- NaP<sub>2</sub>Po (P2<sub>1</sub>/m): r²SCAN+rVV10 volume of the conventional unit cell (Z = 4) 417.1 Å³, volume per atom 26.07 Å³
- TiSi3Ge4 (Pm): r²SCAN volume of the conventional unit cell (Z = 1) 161.5 Å³
- CsKCd<sub>2</sub>SbAs (P1): r²SCAN volume of the conventional unit cell 791.1 Å³, number of atoms in the cell 24
- TaTiRu2Ni2Pt2 (Cmmm): PBEsol volume of the conventional unit cell (Z = 2) 217.2 Å³
- Ca<sub>6</sub>Pt<sub>5</sub>Ag (Cmmm): PET-OMat-S (machine-learned potential) volume of the conventional unit cell 528.3 Å³, number of atoms in the cell 24
- HfVCS (P-6m2): PBEsol volume of the conventional unit cell (8 atoms) 101.4 Å³, volume per atom 12.68 Å³
- ZrTi (P-3m1): EAM (force field) volume of the conventional unit cell 82.37 Å³, number of formula units Z 2
- W<sub>2</sub>GaSi<sub>3</sub> (P4mm): mBEEF volume of the conventional unit cell (6 atoms) 81.55 Å³